{"compound": "triclinic cesium vanadium molybdenum oxide (CsV2MoO8)", "space_group": "P-1, no. 2", "method": "r2SCAN+U shifted to the HSE06 gap", "RI at 589 nm (vibration direction 54° from a)": 1.98, "refractive index at 589 nm at 13° to the c axis": 2.28, "principal refractive index at 589 nm (26° from b)": 2.30}
{"compound": "tetragonal In2TeS2", "space_group": "I4_1md, no. 109", "method": "r2SCAN+rVV10 shifted to the HSE06 gap", "refractive index for 589 nm light polarised normal to the c axis": 2.60, "real part of the refractive index for E ∥ c at 589 nm": 2.66}
{"compound": "Rb2Ge3P3", "space_group": "C2/m", "method": "r2SCAN+rVV10 shifted to the HSE06 gap", "refractive index at 589 nm at 41° to the c axis": 2.92, "RI at 589 nm (vibration direction 47° from a)": 3.19, "nb(589 nm)": 3.27}
{"compound": "orthorhombic thallium magnesium telluride (Tl2MgTe2)", "space_group": "Ibam, no. 72", "method": "r2SCAN shifted to the HSE06 gap + spin-orbit coupling", "n (E ∥ a, λ = 589 nm)": 4.15, "nb(589 nm)": 4.32, "real part of the refractive index for E ∥ c at 589 nm": 3.93}
{"compound": "orthorhombic KTlSeO4", "space_group": "Cmcm, no. 63", "method": "r2SCAN shifted to the HSE06 gap", "n (E ∥ a, λ = 589 nm)": 1.79, "nb(589 nm)": 1.84, "real part of the refractive index for E ∥ c at 589 nm": 1.82}
{"compound": "monoclinic silver bismuth selenide (AgBi3Se5)", "space_group": "C2/m, no. 12", "method": "r2SCAN+rVV10 shifted to the HSE06 gap", "refractive index at 589 nm at 28° to the c axis": 5.24, "RI at 589 nm (vibration direction 32° from a)": 5.66, "nb(589 nm)": 6.17}
{"compound": "trigonal Rb3Gd(BO3)2", "space_group": "P-3m1, no. 164", "method": "r2SCAN shifted to the HSE06 gap", "refractive index for 589 nm light polarised normal to the c axis": 1.69, "real part of the refractive index for E ∥ c at 589 nm": 1.65}
{"compound": "orthorhombic calcium indium antimonide (Ca3In2Sb4)", "space_group": "Pnnm, no. 58", "method": "r2SCAN+rVV10 shifted to the HSE06 gap", "n (E ∥ a, λ = 589 nm)": 4.64, "nb(589 nm)": 4.59, "real part of the refractive index for E ∥ c at 589 nm": 4.24}
{"compound": "tetragonal Cs2AtBr7", "space_group": "I4/mmm, no. 139", "method": "r2SCAN shifted to the HSE06 gap + spin-orbit coupling", "refractive index for 589 nm light polarised normal to the c axis": 3.37, "real part of the refractive index for E ∥ c at 589 nm": 3.96}
{"compound": "orthorhombic ordered Cs0.25Na0.5Li0.25H", "space_group": "Cmcm, no. 63", "method": "r2SCAN shifted to the HSE06 gap", "n (E ∥ a, λ = 589 nm)": 1.76, "nb(589 nm)": 1.77, "real part of the refractive index for E ∥ c at 589 nm": 1.74}
{"compound": "monoclinic C12H13N3O4", "space_group": "Cc, no. 9", "method": "r2SCAN+rVV10 shifted to the HSE06 gap", "refractive index at 589 nm at 22° to the c axis": 1.66, "RI at 589 nm (vibration direction 63° from a)": 1.80, "nb(589 nm)": 1.94}
{"compound": "monoclinic C4H8MnN2O6", "space_group": "C2/c, no. 15", "method": "r2SCAN+U+rVV10 shifted to the HSE06 gap", "RI at 589 nm (vibration direction 20° from a)": 1.47, "nb(589 nm)": 1.64, "refractive index at 589 nm at 45° to the c axis": 1.71}
{"compound": "trigonal CeTiSbO6", "space_group": "P312, no. 149", "method": "r2SCAN+U shifted to the HSE06 gap", "refractive index for 589 nm light polarised normal to the c axis": 2.02, "real part of the refractive index for E ∥ c at 589 nm": 1.95}
{"compound": "hexagonal PbAt2", "space_group": "P6_3mc, no. 186", "method": "r2SCAN+rVV10 shifted to the HSE06 gap", "refractive index for 589 nm light polarised normal to the c axis": 3.10, "real part of the refractive index for E ∥ c at 589 nm": 3.14}
{"compound": "monoclinic C28H18Br4CoF2N2O2", "space_group": "C2, no. 5", "method": "r2SCAN+rVV10 shifted to the HSE06 gap", "nb(589 nm)": 1.75, "real part of the refractive index for E ∥ c at 589 nm": 1.79, "refractive index at 589 nm normal to the bc plane": 2.06}
{"compound": "monoclinic Rb3Nb6SBr17", "space_group": "C2/c, no. 15", "method": "r2SCAN+rVV10 shifted to the HSE06 gap", "refractive index at 589 nm at 43° to the c axis": 2.44, "nb(589 nm)": 2.88, "RI at 589 nm (vibration direction 43° from a)": 3.00}
{"compound": "triclinic C10H9ClO2", "space_group": "P-1, no. 2", "method": "r2SCAN+rVV10 shifted to the HSE06 gap", "principal refractive index at 589 nm (27° from b)": 1.56, "refractive index at 589 nm at 31° to the c axis": 1.83, "RI at 589 nm (vibration direction 42° from a)": 2.37}
{"compound": "orthorhombic BaMn2O4(O2)2", "space_group": "Fddd, no. 70", "method": "r2SCAN shifted to the HSE06 gap", "n (E ∥ a, λ = 589 nm)": 2.99, "nb(589 nm)": 2.20, "real part of the refractive index for E ∥ c at 589 nm": 2.25}
{"compound": "hexagonal Ba3LuB9O18", "space_group": "P6_3/m, no. 176", "method": "r2SCAN shifted to the HSE06 gap", "refractive index for 589 nm light polarised normal to the c axis": 1.71, "real part of the refractive index for E ∥ c at 589 nm": 1.63}
{"compound": "monoclinic rubidium strontium neptunium oxide (Rb2SrNpO4)", "space_group": "P2/m, no. 10", "method": "r2SCAN shifted to the HSE06 gap", "refractive index at 589 nm at 39° to the c axis": 1.80, "RI at 589 nm (vibration direction 21° from a)": 1.91, "nb(589 nm)": 1.94}
{"compound": "tetragonal Mg-Hf-Ni-Bi compound MgHfNi2Bi2", "space_group": "I-42d, no. 122", "method": "r2SCAN shifted to the HSE06 gap", "refractive index for 589 nm light polarised normal to the c axis": 4.37, "real part of the refractive index for E ∥ c at 589 nm": 4.14}
{"compound": "triclinic LiH4IO6·H2O", "space_group": "P-1, no. 2", "method": "r2SCAN+rVV10 shifted to the HSE06 gap", "RI at 589 nm (vibration direction 33° from a)": 1.65, "principal refractive index at 589 nm (42° from b)": 1.66, "refractive index at 589 nm at 43° to the c axis": 1.75}
{"compound": "Ag3RuO4", "space_group": "P4122", "method": "r2SCAN shifted to the HSE06 gap", "refractive index for 589 nm light polarised normal to the c axis": 3.87, "real part of the refractive index for E ∥ c at 589 nm": 3.73}
{"compound": "C14H16N2O2S", "space_group": "P-1", "method": "r2SCAN+rVV10 shifted to the HSE06 gap", "refractive index at 589 nm at 49° to the c axis": 1.74, "refractive index at 589 nm at 48° to the c axis": 1.88, "RI at 589 nm (vibration direction 24° from a)": 1.97}
{"compound": "monoclinic C4H6N11NaO2", "space_group": "C2/c, no. 15", "method": "r2SCAN+rVV10 shifted to the HSE06 gap", "refractive index at 589 nm at 30° to the c axis": 1.46, "nb(589 nm)": 1.82, "RI at 589 nm (vibration direction 46° from a)": 1.98}
{"compound": "trigonal Y2PoS2", "space_group": "P-3m1, no. 164", "method": "r2SCAN+rVV10 shifted to the HSE06 gap", "refractive index for 589 nm light polarised normal to the c axis": 3.00, "real part of the refractive index for E ∥ c at 589 nm": 2.96}
{"compound": "monoclinic VS3O9", "space_group": "Cc, no. 9", "method": "r2SCAN+U shifted to the HSE06 gap", "refractive index at 589 nm at 4° to the c axis": 0.00, "nb(589 nm)": 0.00, "n(589 nm) nearly ⊥ bc": 1.58}
{"compound": "PbBeF4", "space_group": "I41/amd", "method": "r2SCAN shifted to the HSE06 gap + spin-orbit coupling", "refractive index for 589 nm light polarised normal to the c axis": 1.62, "real part of the refractive index for E ∥ c at 589 nm": 1.65, "experiment": "PbBeF4 (phase not stated): refractive index = 1.62 (at 589 nm, greatest principal value)"}
{"compound": "tetragonal barium tantalum oxynitride", "space_group": "P4/mmm, no. 123", "method": "r2SCAN shifted to the HSE06 gap", "refractive index for 589 nm light polarised normal to the c axis": 2.57, "real part of the refractive index for E ∥ c at 589 nm": 4.10}
{"compound": "monoclinic strontium platinum hafnium oxide (Sr2PtHfO6)", "space_group": "C2/m, no. 12", "method": "r2SCAN shifted to the HSE06 gap", "nb(589 nm)": 2.19, "RI at 589 nm (vibration direction 52° from a)": 2.20, "refractive index at 589 nm at 17° to the c axis": 2.21}
{"compound": "BiI2F", "space_group": "Immm", "method": "r2SCAN shifted to the HSE06 gap + spin-orbit coupling", "n (E ∥ a, λ = 589 nm)": 4.12, "nb(589 nm)": 2.08, "real part of the refractive index for E ∥ c at 589 nm": 3.51}
{"compound": "monoclinic NaH2PO2", "space_group": "C2/m, no. 12", "method": "r2SCAN+rVV10 shifted to the HSE06 gap", "nb(589 nm)": 1.46, "refractive index n for 589 nm light polarised almost normal to the a–b plane": 1.49, "RI at 589 nm (vibration direction 3° from a)": 1.51}